Computed values

| formula | space group | theory | result |
|---|---|---|---|
| body-centered cubic Mo | - | r2SCAN, at 300 K with vibrations | cell volume V (2 atoms) 31.44 Å³ |
| Cd3Be2S4Te | R3m, rhombohedral | PBEsol | cell volume V (hexagonal axes) 658.7 Å³; number of atoms in the cell 30 |
| Y2PdPtGa4Al8 | I4/mmm | r2SCAN | cell volume V (Z = 2) 579.5 Å³ |
| InGa3Al8P12 | P1, triclinic | B3LYP | cell volume V 515.0 Å³; number of formula units Z 1; volume per atom 21.46 Å³ |
| Pb4SeS2 | C2/m | HSE06 | cell volume V (Z = 4) 787.6 Å³ |
| NbZrO4 | P-4m2, tetragonal | optB86b-vdW | cell volume V (6 atoms) 65.30 Å³ |
| InGa2Al9N12 | P31m, trigonal | PET-MAD-S 1.6 (machine-learned potential) | cell volume V (Z = 1) 263.4 Å³; volume per atom 10.98 Å³ |
| SrW5Ge3 | P-1 | r2SCAN | cell volume V 1400 Å³; number of formula units Z 8 |
| Ag4MnO3S | P1 | r2SCAN+rVV10 | cell volume V (Z = 8) 1084 Å³ |
| B2S3 | Cmc21 | MACE-MPA-0 (machine-learned potential) | cell volume V 294.1 Å³; number of formula units Z 4; volume per atom 14.70 Å³ |
| Sc2GaAlN4 | Cm | PBE | cell volume V 166.3 Å³; number of formula units Z 2 |
| Ba2GeS4 | Ama2, orthorhombic | PBE | cell volume V (28 atoms) 833.6 Å³ |